HSE06 gives monoclinic SnMgLi2S4 (space group P2/m, monoclinic) a volume of the unit cell of 143.2 Å³ and a number of formula units Z of 1.
PET-OMat-S+D3(BJ) (machine-learned potential) gives tetragonal In2MgTe4 (space group I-42m, tetragonal) a volume of the unit cell of 480.1 Å³, a number of formula units Z of 2 and a volume per atom of 34.30 Å³.
PBEsol predicts that MgCdIn (space group F-43m) has a volume of the unit cell (12 atoms) of 294.6 Å³.
r2SCAN gives tetragonal AuIrCa2 (space group P4/mmm, tetragonal) a volume of the unit cell (Z = 1) of 85.60 Å³.
N12 predicts that hexagonal PbHf2C (space group P63/mmc, hexagonal) has a volume of the unit cell (8 atoms) of 139.0 Å³.
r2SCAN gives chalcopyrite AlLiTe2 a volume of the unit cell of 482.6 Å³ and a number of formula units Z of 4.
r2SCAN gives Ti5Ga2C3 (space group R-3m) a volume of the unit cell (hexagonal axes, Z = 3) of 388.2 Å³.
PBEsol gives tetragonal ordered AlP0.6As0.4 (space group I-4m2, tetragonal) a volume of the unit cell (20 atoms) of 428.3 Å³ and a volume per atom of 21.41 Å³.
HSE06 predicts that LiSi3CN3 (space group Cmc21) has a volume of the unit cell (Z = 4) of 308.5 Å³.
PBE predicts that Cr3Si-type Mo3Si has a volume of the unit cell of 118.0 Å³ and a number of atoms in the cell of 8.
r2SCAN gives orthorhombic Au2Mg5 (space group Ibam, orthorhombic) a volume of the unit cell of 544.3 Å³, a number of atoms in the cell of 28 and a volume per atom of 19.44 Å³.
PET-OMAD-S (machine-learned potential) predicts that tetragonal Ru5TaSi4 (space group P4/mmm, tetragonal) has a volume of the unit cell (Z = 1) of 129.1 Å³.
MS2 predicts that tetragonal Al2InPAs2 (space group I-4m2, tetragonal) has a volume of the unit cell of 283.4 Å³ and a number of formula units Z of 2.
PBEsol gives Mn3W3Si2 (space group R32) a volume of the unit cell (hexagonal axes, Z = 3) of 305.0 Å³.
LDA gives orthorhombic Ir2CoPdSi8 (space group Cmmm, orthorhombic) a volume of the unit cell of 344.9 Å³ and a number of atoms in the cell of 24.
r2SCAN predicts that monoclinic Nb2Se5 (space group C2/c, monoclinic) has a volume of the unit cell (Z = 4) of 703.1 Å³.
PBEsol predicts that Ca2Zn3Se3TeS (space group Cm) has a volume of the unit cell of 496.4 Å³ and a number of formula units Z of 2.
PET-OMat-S (machine-learned potential) gives ZrGe2SiO8 (space group Cmm2) a volume of the unit cell of 243.6 Å³, a number of formula units Z of 2 and a volume per atom of 10.15 Å³.
PBEsol gives tetragonal AlSrSi (space group P4/nmm, tetragonal) a volume of the unit cell of 138.6 Å³ and a number of formula units Z of 2.
rev-vdW-DF2 predicts that hexagonal SnMgSeTe (space group P-6m2, hexagonal) has a volume of the unit cell of 286.5 Å³ and a number of atoms in the cell of 8.
LDA predicts that orthorhombic Zn5SSe3Te (space group Imm2, orthorhombic) has a volume of the unit cell of 451.7 Å³ and a number of formula units Z of 2.
revPBE+D3(BJ) gives CaO a volume of the unit cell (Z = 4) of 109.0 Å³.
LDA predicts that hexagonal SrO (space group P63/mmc, hexagonal) has a volume of the unit cell (Z = 2) of 64.35 Å³ and a volume per atom of 16.09 Å³.
PBEsol predicts that rhombohedral ordered LaP0.8Sb0.2 (space group R-3m, rhombohedral) has a volume of the unit cell (hexagonal axes) of 837.4 Å³, a number of atoms in the cell of 30 and a volume per atom of 27.91 Å³.
MACE-MPA-0 (machine-learned potential) gives hexagonal Ni2Pd3La (space group P6/mmm, hexagonal) a volume of the unit cell (6 atoms) of 104.1 Å³.
PBEsol gives monoclinic TiSi5N8 (space group Pm, monoclinic) a volume of the unit cell (Z = 1) of 153.9 Å³.
N12 predicts that rhombohedral Pt7Ta6 (space group R-3m, rhombohedral) has a volume of the unit cell (hexagonal axes, 39 atoms) of 637.1 Å³.
r2SCAN gives BaSnGeO5 (space group C2/c) a volume of the unit cell (Z = 4) of 462.1 Å³.
PBE predicts that orthorhombic SnSi5 (space group Cmc21, orthorhombic) has a volume of the unit cell (Z = 4) of 579.2 Å³.
r2SCAN predicts that K2NaAlAs2 (space group Ibam) has a volume of the unit cell (24 atoms) of 650.9 Å³.
r2SCAN predicts that orthorhombic AuPt5Y2 (space group Pbam, orthorhombic) has a volume of the unit cell of 280.0 Å³, a number of formula units Z of 2 and a volume per atom of 17.50 Å³.
r2SCAN gives cubic AgCu2Hf3 (space group Fd-3m, cubic) a volume of the unit cell of 1692 Å³, a number of formula units Z of 16 and a volume per atom of 17.63 Å³.